crystal; space group; theory; remark; bulk modulus divided by modulus of rigidity; longitudinal speed of sound [km s⁻¹]; shear sound velocity [km s⁻¹]; average sound velocity [km s⁻¹]; Debye temperature [K]; κ_L,min [W m⁻¹ K⁻¹]
scheelite-type NaTcO4; I41/a; r²SCAN; -; 2.03; 3.78; 2.06; 2.30; 286; 0.77
MoPt2GeSi2; Pmc21; r²SCAN; metallic, and in good metals electrons carry most of the heat; 2.04; 5.36; 2.92; 3.26; 392; 1.0